Computed values

When Sr6Ir2In in Immm is calculated with r2SCAN meta-GGA, the energy above hull is 62 meV/atom, the cohesive energy is 3.31 eV/atom, the states at Fermi level is 0.39 per eV per atom, the unenhanced Sommerfeld coefficient is 8.19 mJ/(mol K²), the density is 5.55 g/cm³ and the formation energy with spin-orbit coupling is -0.247 eV/atom.
When Cr3C2 in Pnma is calculated with r2SCAN meta-GGA, the energy above hull is 0.0 meV/atom, the cohesive energy is 5.14 eV/atom, the states at Fermi level is 0.47 per eV per atom, the unenhanced Sommerfeld coefficient is 5.55 mJ/(mol K²) and the density is 6.71 g/cm³. In experiments on Cr3C2 (Pnma), the cohesive energy is 5.59 eV per atom (from measured formation heat and elemental cohesive energies) and the density is 6.66 g/cm³ (orthorhombic).
When GdCuGe in P63/mmc is calculated with r2SCAN meta-GGA, the energy above hull is 0.0 meV/atom, the cohesive energy is 4.65 eV/atom, the states at Fermi level is 0.22 per eV per atom, the unenhanced Sommerfeld coefficient is 1.59 mJ/(mol K²) and the density is 8.30 g/cm³.
When AlCaSr in Cmcm, No. 63 is calculated with r2SCAN meta-GGA, the energy above hull is 39 meV/atom, the cohesive energy is 2.64 eV/atom, the states at Fermi level is 0.69 per eV per atom, the unenhanced Sommerfeld coefficient is 4.89 mJ/(mol K²) and the density is 2.24 g/cm³.
We ran r2SCAN meta-GGA on B2MoV in Amm2, No. 38 and found that its energy above hull is 0.0 meV/atom, its cohesive energy is 6.41 eV/atom, its states at Fermi level is 0.44 per eV per atom, its unenhanced Sommerfeld coefficient is 4.16 mJ/(mol K²) and its density is 7.25 g/cm³.
When ZrTi2Ni3PdAs4 in Pm is calculated with r2SCAN meta-GGA, the energy above hull is 23 meV/atom, the cohesive energy is 4.85 eV/atom, the states at Fermi level is 0.17 per eV per atom, the unenhanced Sommerfeld coefficient is 4.3 mJ/(mol K²) and the density is 7.42 g/cm³.
We ran r2SCAN meta-GGA on In2Mg3Pt3 in P63/mcm, No. 193 and found that its energy above hull is 121 meV/atom, its cohesive energy is 4.00 eV/atom, its states at Fermi level is 0.35 per eV per atom, its unenhanced Sommerfeld coefficient is 6.56 mJ/(mol K²), its density is 9.81 g/cm³ and its formation energy with spin-orbit coupling is -0.590 eV/atom.
When Ag4BaSb2 in P42/mnm, No. 136 is calculated with r2SCAN meta-GGA, the energy above hull is 46 meV/atom, the cohesive energy is 3.03 eV/atom, the states at Fermi level is 0.22 per eV per atom, the unenhanced Sommerfeld coefficient is 3.64 mJ/(mol K²), the density is 7.93 g/cm³ and the formation energy with spin-orbit coupling is -0.370 eV/atom.
We ran r2SCAN meta-GGA on Mg2Pd5Te in Pbam, No. 55 and found that its energy above hull is 16 meV/atom, its cohesive energy is 3.83 eV/atom, its states at Fermi level is 0.44 per eV per atom, its unenhanced Sommerfeld coefficient is 8.24 mJ/(mol K²), its density is 9.07 g/cm³ and its formation energy with spin-orbit coupling is -0.546 eV/atom.
When SrMgCo2Ge2 in P-3m1 is calculated with r2SCAN meta-GGA, the energy above hull is 67 meV/atom, the cohesive energy is 3.76 eV/atom, the states at Fermi level is 0.50 per eV per atom, the unenhanced Sommerfeld coefficient is 7.02 mJ/(mol K²) and the density is 5.64 g/cm³.
When C4N3Ti8 in C2/m, No. 12 is calculated with r2SCAN meta-GGA, the energy above hull is 30 meV/atom, the cohesive energy is 6.87 eV/atom, the states at Fermi level is 0.29 per eV per atom, the unenhanced Sommerfeld coefficient is 10.3 mJ/(mol K²) and the density is 5.01 g/cm³.
We ran r2SCAN meta-GGA on C2Cl3Gd4 in Pnma, No. 62 and found that its energy above hull is 0.0 meV/atom, its cohesive energy is 5.46 eV/atom, its states at Fermi level is 0.21 per eV per atom, its unenhanced Sommerfeld coefficient is 4.50 mJ/(mol K²) and its density is 6.45 g/cm³.
We ran r2SCAN meta-GGA on Np2PaS3 in C2/m, No. 12 and found that its energy above hull is 3 meV/atom, its cohesive energy is 5.96 eV/atom, its states at Fermi level is 0.74 per eV per atom, its unenhanced Sommerfeld coefficient is 10.50 mJ/(mol K²), its density is 10.19 g/cm³ and its formation energy with spin-orbit coupling is -1.910 eV/atom.
We ran r2SCAN meta-GGA on Er3NiSi3 in C2/m, No. 12 and found that its energy above hull is 7 meV/atom, its states at Fermi level is 0.54 per eV per atom, its unenhanced Sommerfeld coefficient is 8.96 mJ/(mol K²) and its density is 8.06 g/cm³.
When Li2MnSe4Y in P2/m, No. 10 is calculated with r2SCAN meta-GGA, the energy above hull is 49 meV/atom, the cohesive energy is 4.02 eV/atom, the states at Fermi level is 0.23 per eV per atom, the unenhanced Sommerfeld coefficient is 4.32 mJ/(mol K²) and the density is 4.65 g/cm³.
When Mg2Pd5Pt in Pbam, No. 55 is calculated with r2SCAN meta-GGA, the energy above hull is 6 meV/atom, the cohesive energy is 4.19 eV/atom, the states at Fermi level is 0.88 per eV per atom, the unenhanced Sommerfeld coefficient is 16.56 mJ/(mol K²), the density is 10.6 g/cm³ and the formation energy with spin-orbit coupling is -0.485 eV/atom.
We ran r2SCAN meta-GGA on CaCu in P21/m, No. 11 and found that its energy above hull is 0.0 meV/atom, its cohesive energy is 3.10 eV/atom, its states at Fermi level is 0.48 per eV per atom, its unenhanced Sommerfeld coefficient is 2.26 mJ/(mol K²) and its density is 3.65 g/cm³. Measurements on it find a density of 3.53 g/cm³ (β, X-ray diffraction).
When IrPtSr6 in Amm2, No. 38 is calculated with r²SCAN+rVV10, the energy above hull is 29 meV/atom, the cohesive energy is 3.50 eV/atom, the states at Fermi level is 0.60 per eV per atom, the unenhanced Sommerfeld coefficient is 11.36 mJ/(mol K²), the density is 5.18 g/cm³ and the formation energy with spin-orbit coupling is -0.299 eV/atom.
When CuSn2S4 in Fd-3m is calculated with r2SCAN meta-GGA, the energy above hull is 46 meV/atom, the cohesive energy is 3.60 eV/atom, the states at Fermi level is 0.41 per eV per atom, the unenhanced Sommerfeld coefficient is 6.79 mJ/(mol K²), the density is 4.80 g/cm³ and the formation energy with spin-orbit coupling is -0.419 eV/atom.
When CuPdPt4 in P4/mmm, No. 123 is calculated with r2SCAN meta-GGA, the energy above hull is 47 meV/atom, the cohesive energy is 5.18 eV/atom, the states at Fermi level is 1.42 per eV per atom, the unenhanced Sommerfeld coefficient is 20.04 mJ/(mol K²), the density is 18 g/cm³ and the formation energy with spin-orbit coupling is -0.064 eV/atom.
We ran r2SCAN meta-GGA on BaLaCo4As4 in P4/mmm and found that its energy above hull is 36 meV/atom, its cohesive energy is 4.32 eV/atom, its states at Fermi level is 0.55 per eV per atom, its unenhanced Sommerfeld coefficient is 13.0 mJ/(mol K²) and its density is 7.24 g/cm³.
We ran r2SCAN meta-GGA on AuCa3Pd2 in Cmmm, No. 65 and found that its energy above hull is 23 meV/atom, its cohesive energy is 3.70 eV/atom, its states at Fermi level is 0.28 per eV per atom, its unenhanced Sommerfeld coefficient is 3.90 mJ/(mol K²), its density is 6.60 g/cm³ and its formation energy with spin-orbit coupling is -0.721 eV/atom.
We ran r2SCAN meta-GGA on GaN2PTi4 in P-6m2, No. 187 and found that its energy above hull is 51 meV/atom, its cohesive energy is 5.75 eV/atom, its states at Fermi level is 0.32 per eV per atom, its unenhanced Sommerfeld coefficient is 6.00 mJ/(mol K²) and its density is 5.30 g/cm³.
We ran r2SCAN meta-GGA on Ba8IrPdPt2 in Cmmm, No. 65 and found that its energy above hull is 18 meV/atom, its cohesive energy is 3.76 eV/atom, its states at Fermi level is 0.41 per eV per atom, its unenhanced Sommerfeld coefficient is 11.6 mJ/(mol K²), its density is 5.73 g/cm³ and its formation energy with spin-orbit coupling is -0.485 eV/atom.
We ran r2SCAN meta-GGA on Ni5RuZn4 in P4/mmm, No. 123 and found that its energy above hull is 43 meV/atom, its cohesive energy is 3.70 eV/atom, its states at Fermi level is 0.57 per eV per atom, its unenhanced Sommerfeld coefficient is 13.4 mJ/(mol K²) and its density is 9.35 g/cm³.
When AuHf2Zr in P4/mmm, No. 123 is calculated with r2SCAN meta-GGA, the energy above hull is 62 meV/atom, the cohesive energy is 5.75 eV/atom, the states at Fermi level is 0.71 per eV per atom, the unenhanced Sommerfeld coefficient is 6.68 mJ/(mol K²), the density is 12.76 g/cm³ and the formation energy with spin-orbit coupling is -0.309 eV/atom.
When Au2ScZn2 in P21/m, No. 11 is calculated with r2SCAN meta-GGA, the energy above hull is 48 meV/atom, the cohesive energy is 3.26 eV/atom, the states at Fermi level is 0.31 per eV per atom, the unenhanced Sommerfeld coefficient is 3.65 mJ/(mol K²), the density is 11.31 g/cm³ and the formation energy with spin-orbit coupling is -0.519 eV/atom.
We ran r2SCAN meta-GGA on FeRhSi2Zr in I-4m2, No. 119 and found that its energy above hull is 49 meV/atom, its cohesive energy is 5.79 eV/atom, its states at Fermi level is 0.56 per eV per atom, its unenhanced Sommerfeld coefficient is 6.60 mJ/(mol K²) and its density is 6.90 g/cm³.
We ran r2SCAN meta-GGA on AgAu6Cu in P4/mmm, No. 123 and found that its energy above hull is 9 meV/atom, its cohesive energy is 3.45 eV/atom, its states at Fermi level is 0.28 per eV per atom, its unenhanced Sommerfeld coefficient is 5.28 mJ/(mol K²), its density is 16.75 g/cm³ and its formation energy with spin-orbit coupling is -0.043 eV/atom.
When BCaCo2Ga2 in P4/mmm, No. 123 is calculated with r2SCAN meta-GGA, the energy above hull is 57 meV/atom, the cohesive energy is 4.24 eV/atom, the states at Fermi level is 0.31 per eV per atom, the unenhanced Sommerfeld coefficient is 4.38 mJ/(mol K²) and the density is 6.03 g/cm³.
When Ba3Cu2Ga9 in Immm, No. 71 is calculated with r2SCAN meta-GGA, the energy above hull is 106 meV/atom, the cohesive energy is 3.17 eV/atom, the states at Fermi level is 0.34 per eV per atom, the unenhanced Sommerfeld coefficient is 11.2 mJ/(mol K²) and the density is 6.21 g/cm³.
We ran r2SCAN meta-GGA on CuHf3Pd2 in P4/mmm, No. 123 and found that its energy above hull is 95 meV/atom, its cohesive energy is 5.63 eV/atom, its states at Fermi level is 0.89 per eV per atom, its unenhanced Sommerfeld coefficient is 12.60 mJ/(mol K²), its density is 12.77 g/cm³ and its formation energy with spin-orbit coupling is -0.437 eV/atom.